formula & space group & method & remark & result \\
\hline
CoAu2Cu & C2/m & PBE & another spin order may be lower & net moment per formula unit 1.74 μB \\
PbHfB$_2$O$_6$ & R$\bar{3}$ & r²SCAN & - & magnetic moment 0.00 μB per formula unit \\
Bi2UO6 & P-3m1 & r²SCAN & - & total magnetic moment 0.00 μB/formula unit \\
TiCuSe$_2$ & Cm & r²SCAN & the magnetic order is undecided & M$_{tot}$ per f.u. 0.00 μB \\
HeAlF3 & P-62m, No. 189 & r2SCAN+rVV10 & - & magnetic moment 0.00 μB per formula unit \\
TlAlF6 & P4122 & PBE0 & - & net magnetic moment 0.00 μB/formula unit \\
CoPb$_{15}$S$_{48}$ & Cm & r2SCAN+rVV10 & - & net magnetic moment 0.00 μB per formula unit \\
Fe$_2$CaSrO$_5$ & P4/mmm & r²SCAN & - & total spin moment 0.00 μB per formula unit \\